crystal; space group; method; energy relative to the rocksalt structure [meV/atom]
hexagonal PbS; P6_3/mmc, #194; PET-OMat-S (machine-learned potential); 54.29